{"compound": "CeRu2Si2", "space_group": "No. 139", "method": "r²SCAN+D4", "volume of the conventional unit cell (10 atoms) [Å³]": 169.9, "volume per atom [Å³]": 16.99}
{"compound": "AlPSnS", "space_group": "P3m1", "method": "r²SCAN+D3(BJ)", "cell volume [Å³]": 97.00, "number of atoms in the cell": 4}
{"compound": "alpha-quartz GeO2", "space_group": "P3121", "method": "rigid-ion Morse (force field)", "volume of the conventional unit cell (9 atoms) [Å³]": 149.6, "volume per atom [Å³]": 16.62}
{"compound": "CaTiWO6", "space_group": "No. 163", "method": "r²SCAN", "unit cell volume (18 atoms) [Å³]": 227.2}
{"compound": "tin(IV) sulfide", "space_group": "No. 166", "method": "r²SCAN+D3(BJ)", "conventional cell volume (hexagonal axes) [Å³]": 621.5, "number of atoms in the cell": 27}
{"compound": "Hf3TiRh4", "space_group": "No. 123", "method": "r²SCAN", "cell volume V [Å³]": 132.6, "number of formula units Z": 1}
{"compound": "CsAlS2", "space_group": "No. 15", "method": "r²SCAN", "unit cell volume [Å³]": 501.3, "number of formula units Z": 4, "volume per atom [Å³]": 31.33}
{"compound": "BaCe2Si2S8", "space_group": "No. 9", "method": "r²SCAN+rVV10", "conventional cell volume [Å³]": 1296, "number of atoms in the cell": 52, "volume per atom [Å³]": 24.92}
{"compound": "CrIr3", "space_group": "P63/mmc", "method": "SevenNet-0 (machine-learned potential)", "cell volume [Å³]": 110.8, "number of atoms in the cell": 8, "volume per atom [Å³]": 13.86}
{"compound": "CaAgBi", "space_group": "P63mc", "method": "HSE", "unit cell volume (Z = 2) [Å³]": 160.8, "volume per atom [Å³]": 26.81}
{"compound": "Mg13Cd7Zn14SnSe35", "space_group": "No. 1", "method": "HSE", "conventional cell volume [Å³]": 1807, "number of formula units Z": 1}
{"compound": "Ac4Cu4O4Se3S", "space_group": "No. 107", "method": "MACE-MPA-0 (machine-learned potential)", "volume of the unit cell (Z = 2) [Å³]": 628.0, "volume per atom [Å³]": 19.62}
{"compound": "Zr6MoSn", "space_group": "No. 200", "method": "GGA-PBEsol", "unit-cell volume (Z = 1) [Å³]": 166.1}
{"compound": "Zr3Ga4", "space_group": "No. 71", "method": "SevenNet-l3i5 (machine-learned potential)", "cell volume [Å³]": 264.5, "number of atoms in the cell": 14}
{"compound": "Nb4Pt", "space_group": "No. 87", "method": "r²SCAN", "cell volume V [Å³]": 173.9, "number of atoms in the cell": 10}
{"compound": "antimony selenobromide", "space_group": "No. 62", "method": "PBE+D3", "volume of the unit cell (12 atoms) [Å³]": 358.1}